DFT results

1. ZnV2S4 [Ima2, No. 46]: r2SCAN S_vib(50 K) 9.8 J/(mol K), S_vib(100 K) 43.4 J/(mol K), S_vib(200 K) 118.3 J/(mol K), S_vib(298 K) 176.4 J/(mol K), S_vib(600 K) 290.5 J/(mol K), S_vib(1000 K) 378.0 J/(mol K)